GGA-PBEsol run on trigonal Y2Ti6N (space group P-3m1) finished: cell volume V = 163.8 Å³, number of atoms in the cell = 9